First-principles data

Ca2GeSe4 (Ama2); r²SCAN + spin-orbit coupling; VB spin splitting 3 meV; valence-band linear Rashba/Dresselhaus spin-splitting coefficient 0.12 eV Å; conduction-band spin splitting 0.00 meV
C18H12N4 (P-1); r²SCAN + spin-orbit coupling; VB spin splitting 0.00 meV; valence-band linear Rashba/Dresselhaus spin-splitting coefficient 0.00 eV Å; conduction-band spin splitting 0.00 meV; spin-splitting coefficient α for conduction electrons 0.00 eV Å
Cs2CdPdCl6 (I4/mmm); r²SCAN + spin-orbit coupling; VB spin splitting 0.00 meV; valence-band linear Rashba/Dresselhaus spin-splitting coefficient 0.00 eV Å; conduction-band spin splitting 0.00 meV; spin-splitting coefficient α for conduction electrons 0.00 eV Å
AgBiMoO5 (C2/c); r²SCAN + spin-orbit coupling; VB spin splitting 0.00 meV; valence-band linear Rashba/Dresselhaus spin-splitting coefficient 0.00 eV Å; conduction-band spin splitting 0.00 meV; spin-splitting coefficient α for conduction electrons 0.00 eV Å
SrSn2F6 (C2/c); r²SCAN + spin-orbit coupling; VB spin splitting 0.00 meV; valence-band linear Rashba/Dresselhaus spin-splitting coefficient 0.00 eV Å; conduction-band spin splitting 0.00 meV; spin-splitting coefficient α for conduction electrons 0.00 eV Å
Ba2TeO5 (C2); r²SCAN + spin-orbit coupling; VB spin splitting 19 meV; conduction-band spin splitting 0.00 meV
Lu2O2(O2) (C2/m); r²SCAN + spin-orbit coupling; VB spin splitting 0.00 meV; valence-band linear Rashba/Dresselhaus spin-splitting coefficient 0.00 eV Å; conduction-band spin splitting 0.00 meV; spin-splitting coefficient α for conduction electrons 0.00 eV Å
YScH2Cl4 (P-6m2); r²SCAN + spin-orbit coupling; VB spin splitting 0.00 meV; conduction-band spin splitting 0.00 meV
LaGaSe2 (Pm); r²SCAN + spin-orbit coupling; VB spin splitting 7 meV; valence-band linear Rashba/Dresselhaus spin-splitting coefficient 0.23 eV Å; conduction-band spin splitting 7 meV
Cs2RbScBi2 (Ibam); r²SCAN + spin-orbit coupling; VB spin splitting 0.00 meV; valence-band linear Rashba/Dresselhaus spin-splitting coefficient 0.00 eV Å; conduction-band spin splitting 0.00 meV; spin-splitting coefficient α for conduction electrons 0.00 eV Å
C7H4AgBrO3 (P21/c); r²SCAN + spin-orbit coupling; VB spin splitting 0.00 meV; valence-band linear Rashba/Dresselhaus spin-splitting coefficient 0.00 eV Å; conduction-band spin splitting 0.00 meV; spin-splitting coefficient α for conduction electrons 0.00 eV Å
Sc2(SeO4)3 (P21/c); r²SCAN + spin-orbit coupling; VB spin splitting 0.00 meV; valence-band linear Rashba/Dresselhaus spin-splitting coefficient 0.00 eV Å; conduction-band spin splitting 0.00 meV; spin-splitting coefficient α for conduction electrons 0.00 eV Å
NaSr2ReO6 (P21/c); r²SCAN + spin-orbit coupling; VB spin splitting 0.00 meV; valence-band linear Rashba/Dresselhaus spin-splitting coefficient 0.00 eV Å; conduction-band spin splitting 0.00 meV; spin-splitting coefficient α for conduction electrons 0.00 eV Å
Na2SnGeO4 (Pmn21); r²SCAN + spin-orbit coupling; VB spin splitting 0.00 meV; conduction-band spin splitting 19 meV
K2TlPaSe4 (P2/m); r²SCAN + spin-orbit coupling; VB spin splitting 0.00 meV; valence-band linear Rashba/Dresselhaus spin-splitting coefficient 0.00 eV Å; conduction-band spin splitting 0.00 meV; spin-splitting coefficient α for conduction electrons 0.00 eV Å
Na2Al2SeS3 (C2); r²SCAN + spin-orbit coupling; VB spin splitting 23 meV; valence-band linear Rashba/Dresselhaus spin-splitting coefficient 0.19 eV Å; conduction-band spin splitting 0.00 meV